DFT results

- Zr4Ir4Cu4Al3Ga [P-43m, cubic]: MACE-MPA-0 (machine-learned potential) conventional cell volume (16 atoms) 253.4 Å³, volume per atom 15.84 Å³
- BIn3As4 [Amm2, orthorhombic]: MACE-MPA-0 (machine-learned potential) volume of the conventional unit cell 406.6 Å³, number of formula units Z 2
- wollastonite-type CaGeO3: r2SCANh unit-cell volume (30 atoms) 431.7 Å³
- BaMnF4 [Cmc21, orthorhombic]: vdW-DF2 volume of the unit cell 407.0 Å³, number of formula units Z 4, volume per atom 16.96 Å³
- Hg6ZnS2Se5 [R3m, rhombohedral]: vdW-DF2 unit-cell volume (hexagonal axes) 1327 Å³, number of formula units Z 3, volume per atom 31.60 Å³
- NaCaIrH6 [P42/mmc, tetragonal]: PBEsol conventional cell volume 181.6 Å³, number of formula units Z 2, volume per atom 10.09 Å³
- Tl5ScO4 [P21/m, monoclinic]: r2SCAN+rVV10 volume of the unit cell (20 atoms) 399.6 Å³
- Ge3O4 [Pbam, orthorhombic]: HSE06 unit cell volume 182.6 Å³, number of atoms in the cell 14
- Zr3Mo2AlN6 [P3m1, trigonal]: PET-OMAD-S (machine-learned potential) unit-cell volume 128.2 Å³, number of formula units Z 1, volume per atom 10.69 Å³
- Si6C8N3F15 [P3, trigonal]: r2SCAN+rVV10 unit-cell volume 791.0 Å³, number of atoms in the cell 64
- BaCa(BO3)F [Cm, monoclinic]: r2SCAN cell volume V 615.3 Å³, number of atoms in the cell 42
- Ta3WSi3 [R3m, rhombohedral]: r2SCAN unit-cell volume (hexagonal axes) 356.1 Å³, number of atoms in the cell 21, volume per atom 16.96 Å³
- Ti2PtS4Se2 [P-3m1, trigonal]: LDA cell volume 164.4 Å³, number of atoms in the cell 9
- TaN [P63/mmc, hexagonal]: optB88-vdW unit cell volume (Z = 2) 43.15 Å³
- LiCaC2N [P1, triclinic]: r2SCAN unit-cell volume 123.2 Å³, number of atoms in the cell 10
- In2NSb [R-3m, rhombohedral]: PET-OMat-S (machine-learned potential) (remark: doubtful: it relaxed to a cell whose proportions differ from the given one's by over 8%) unit cell volume (hexagonal axes, Z = 3) 247.4 Å³, volume per atom 20.61 Å³
- rhombohedral LaGaO3 [R-3c]: r2SCAN unit cell volume (hexagonal axes, 30 atoms) 354.9 Å³, volume per atom 11.83 Å³
- ZrPb [Pnma]: r2SCAN unit cell volume (8 atoms) 196.6 Å³
- Cu4Hg2SiGeS8 [Amm2]: PBEsol unit cell volume 617.4 Å³, number of atoms in the cell 32
- PdTe2 [P-3m1, trigonal]: LAK unit-cell volume (Z = 1) 82.65 Å³
- TiW3O8 [P2/m]: PBEsol conventional cell volume 130.7 Å³, number of formula units Z 1, volume per atom 10.89 Å³
- cubic Laves phase NbCr2: PBEsol volume of the unit cell 323.4 Å³, number of formula units Z 8, volume per atom 13.48 Å³
- Ca2PBr [P-6m2, hexagonal]: PBEsol cell volume (4 atoms) 122.9 Å³
- Sn2ScTaO6 [Pmm2]: rev-vdW-DF2 unit-cell volume (Z = 1) 137.7 Å³
- PbSiCSn [P3m1]: PBEsol unit cell volume (Z = 1) 87.97 Å³, volume per atom 21.99 Å³
- Tl2LaHoO6 [Pc, monoclinic]: r2SCAN unit cell volume 293.6 Å³, number of formula units Z 2, volume per atom 14.68 Å³
- AlGaN2 [R-3m, rhombohedral]: r2SCAN cell volume V (hexagonal axes, 12 atoms) 105.7 Å³
- ZrGeO4 [I41/amd, tetragonal]: PBEsol cell volume V 281.8 Å³, number of formula units Z 4
- LaI3 [P63/m, hexagonal]: PW91 conventional cell volume (8 atoms) 316.7 Å³
- TaRuCoCu [F-43m, cubic]: r2SCAN unit cell volume (16 atoms) 212.9 Å³
- Na6SnSb [P-3m1, trigonal]: r2SCAN cell volume V (16 atoms) 481.0 Å³
- TeS2 [R-3m, rhombohedral]: HSE06+D3 unit cell volume (hexagonal axes, Z = 3) 211.4 Å³